MgRuRh₆ in P4/mmm by r2SCAN meta-GGA => main component V_zz of the EFG tensor at Mg 0.28 ×10²¹ V/m², Mg-site field-gradient asymmetry parameter 0.00, Mg quadrupolar coupling constant C_Q (absolute value) 1.34 MHz, position of the highest-frequency peak in the magnesium NQR spectrum 0.401 MHz, main component V_zz of the EFG tensor at Ru -0.38 ×10²¹ V/m², Ru-site field-gradient asymmetry parameter 0.00